DFT results

r2SCAN run on Ti2Ru (space group Cmcm) finished: calculated E_gap = 0.00 eV
r2SCAN run on AlC3Ti2W2 (space group P-6m2, No. 187), neutral missing Al atom (V(Al)) finished: ΔM_tot per vacancy = 0.00 Bohr magnetons
r2SCAN run on CaPd3Rh4O12 (space group Im-3) finished: mean combined spin moment of each Rh atom and the polarization it induces = 0.52 Bohr magnetons
r2SCAN run on ordered Hf0.25Zr0.75N (space group R-3m, No. 166) finished: volume-specific absorption cross-section σ_abs/V of a small sphere in H₂O (400–700 nm) = 71 μm²/μm³, volume-specific absorption cross-section σ_abs/V of a small sphere in H₂O (700–1350 nm) = 0.54 μm²/μm³
r2SCAN+SOC run on Rb2Se4Te (space group C2/m, No. 12), hole-type charge carriers (remark: The undoped crystal's own electrons and holes change the coefficient by 10 μV/K or more up to 10¹⁸ per cm³ at 900 K, and the second set's often at heavier doping and lower temperature too. Those values hang on the gap, and on giving electrons and holes the same relaxation time. r2SCAN usually makes a gap too narrow. HSE06 gives these bands a gap of 1.62 eV) finished: maximum PF/τ at 300 K = 20 ×10¹⁰ W/(m K² s), maximum PF/τ at 600 K = 37 ×10¹⁰ W/(m K² s), maximum PF/τ at 900 K = 43 ×10¹⁰ W/(m K² s)
r2SCAN with HSE06 band edges run on La2NBr2F (space group Ibam), N vacancy (remark: further charges may be stable) finished: (3+/2+) charge transition level above the VBM = 1.43 eV, (3+/2+) charge transition level below the CBM = 2.33 eV, (2+/+) charge transition level above the VBM = 2.48 eV, (2+/+) charge transition level below the CBM = 1.28 eV
r2SCAN run on Nb4NiInC2 (space group P-6m2) finished: occupation n_4d per Nb atom = 4.1, Nb 4d-band center vs. EF (occupied states) = -3.14 eV, occupation n_3d per Ni atom = 8.8, Ni 3d-band center vs. EF (occupied states) = -2.05 eV, occupation n_5s per In atom = 1.0, In 5s-band center vs. EF (occupied states) = -6.00 eV
r2SCAN+rVV10 with HSE06 band edges run on Ag2HgSnTe3S (space group Cm), Sr on Ag's site, in the growth that favours it most finished: formation energy (charge +1, Fermi level at VBM) = 1.38 eV, formation energy (charge 0, Fermi level at VBM) = 1.92 eV